Computed values

According to self-consistent phonons (a learned potential corrected by r2SCAN, on DFT's structure as the potential relaxed it when warm), rhombohedral Sr2Y2P3H (R-3m, #166) (temperature: 300) has a vibrational entropy at room temperature from SCPH with an r2SCAN-corrected machine-learning potential of 233.6 J/(mol K) and an onset temperature of phonon stability (SCPH, ML potential corrected to r²SCAN) of 0.0 K.

At the r2SCAN+U, harmonic level, orthorhombic Li2CrO3 (Immm, #71) shows a first phononic bandgap edge ratio f_upper/f_lower from r2SCAN+U (1 when there is no gap) of 1, a vibrational zero-point energy at the r2SCAN+U level of 73.7 meV atom⁻¹, a vibrational entropy at 298 K (r2SCAN+U) of 87.0 J/(mol K) and a harmonic isochoric heat capacity at 298 K from r2SCAN with a Hubbard U correction of 109.8 J/(mol K).

At the PBEsol, quasi-harmonic to first order, at constant pressure, with the electrons' part, if any level, Tb2Pd2In (P4/mbm) shows a heat capacity at constant pressure at 300 K by PBEsol of 127.0 J/(mol K).

According to r2SCAN, harmonic, tetragonal NaInF4 (I41/amd, #141) has a r2SCAN ratio of the top to the bottom of the first phonon gap (1 if gapless) of 1, a DFT-r2SCAN zero point energy of 48.6 meV atom⁻¹, a r2SCAN phonon entropy S_ph(298 K) of 143.4 J/(mol K) and a r2SCAN harmonic phonon heat capacity at 298 K of 129.0 J/(mol K).

At the a learned potential, harmonic, on a structure that the potential relaxed and DFT didn't level, hexagonal LiYPt2As2 (P63/mmc, #194) (at: M) shows an upper edge divided by lower edge of the lowest-frequency gap in the phonon spectrum computed with a machine-learning force field (1 without a gap) of 1.26, a vibrational zero-point energy calculated with a machine learning force field of 31.0 meV atom⁻¹, a S_vib (298 K, MLIP) of 217.2 J/(mol K) and a MLIP minimum phonon frequency at M (imaginary modes shown as negative) of 41 cm⁻¹.

According to PET-OMAD-S (machine-learned potential), α-Cr has a mean coefficient of linear thermal expansion at room temperature of 8.617 ppm/K, an overall Grueneisen parameter (T = 300 K) of 1.925, a C_p(300 K) of 22.49 J/(mol K) and an entropy at 298.15 K of 23.02 J/(mol K). As measured, it has a linear thermal expansion coefficient of 6.2 10⁻⁶/K (298 K, wrought), a Grüneisen parameter of 0.9 (298 K, heat capacity taken from Debye model, expansion and bulk modulus), a heat capacity of 23.3 J/(mol K) (300 K, bulk) and a standard entropy of 23.62 J/(mol K) (bcc, 298 K).

According to PET-MAD, quasi-harmonic to first order, at constant pressure, on a structure that the potential relaxed and DFT didn't, LaTcSi3 (I4mm) has a MLIP-predicted specific heat at constant pressure at room temperature of 114.5 J/(mol K).

According to PET-OMAD-S (machine-learned potential), cubic NbV3Fe4Sb4 (P-43m, #215) has a mean coefficient of linear thermal expansion at room temperature of 7.403 ppm/K, an overall Grueneisen parameter (T = 300 K) of 1.524, a C_p(300 K) of 276.4 J/(mol K) and an entropy at 298.15 K of 340.6 J/(mol K).

At the PBEsol level, cubic YLu3Ni4Sb4 (P-43m, #215) shows a mean coefficient of linear thermal expansion at room temperature of 10.34 ppm/K, an overall Grueneisen parameter (T = 300 K) of 1.652, a C_p(300 K) of 290.4 J/(mol K) and an entropy at 298.15 K of 422.4 J/(mol K).

According to PBEsol with the coupling to phonons, tetragonal Ti2Rh (I4/mmm, #139) has a linear specific heat coefficient of 3.43 mJ/(mol K²). When Ti2Rh (phase not stated) is measured, the Sommerfeld coefficient is 4.74 mJ/(mol K²) (low-temperature specific heat).

According to PBEsol+DMFT at 600 K with a fixed double counting, tetragonal NaNi2S2 (I4/mmm, #139) (double counting: fixed, kelvin: 600) has a magnetic-ion PDOS normalized to the total DOS at the poorer DMFT gap edge (0 when the gap is absent or determined by a wide band) of 0.0 % and an electronic heat capacity coefficient by DMFT of 20.5 mJ/(mol K²).

According to PBEsol, Zn3CdS4 (P-43m) has a mean coefficient of linear thermal expansion at room temperature of 6.047 ppm/K, an overall Grueneisen parameter (T = 300 K) of 0.733, a C_p(300 K) of 182.16 J/(mol K) and an entropy at 298.15 K of 249.04 J/(mol K).

At the PET-OMAD-S (machine-learned potential) level, half-Heusler ScNiSb shows a lowest optical-branch frequency at the BZ center (negative for an imaginary mode) of 195.0 cm⁻¹, a mean coefficient of linear thermal expansion at room temperature of 10.74 ppm/K, an overall Grueneisen parameter (T = 300 K) of 1.636, a C_p(300 K) of 71.07 J/(mol K) and an entropy at 298.15 K of 92.55 J/(mol K).

According to PBEsol, cubic CaTl3 (Pm-3m, #221) has a lowest optical-branch frequency at the BZ center (negative for an imaginary mode) of 52.36 cm⁻¹, a mean coefficient of linear thermal expansion at room temperature of 27.42 ppm/K, an overall Grueneisen parameter (T = 300 K) of 2.144, a C_p(300 K) of 105.12 J/(mol K) and an entropy at 298.15 K of 218.48 J/(mol K).

According to PBEsol, quasi-harmonic to first order, at constant pressure, with the electrons' part, if any, hexagonal PrPdZn4 (P-6m2, #187) has a heat capacity at constant pressure at 300 K by PBEsol of 151.2 J/(mol K).

According to r2SCAN+rVV10, harmonic, tetragonal (NO2)H4F5 (I-4, #82) has a DFT-r2SCAN zero point energy of 144.6 meV atom⁻¹ and a r2SCAN phonon entropy S_ph(298 K) of 258 J/(mol K).